We ran r2SCAN+rVV10 on a cubic NiAl (110)/cubic Cs2SnCl6 (110) junction (remark: this method failed a lab check: work of separation) and found that its work per unit area to separate the interface into two free surfaces is 0.57 J m⁻².